{"compound": "Ag2CO3", "space_group": "P21/m, No. 11", "method": "the Bethe-Salpeter equation for an X-ray absorption spectrum (on r2SCAN's bands)", "cross-section at the first peak of the C K edge by the Bethe-Salpeter equation [Mb]": 8.30}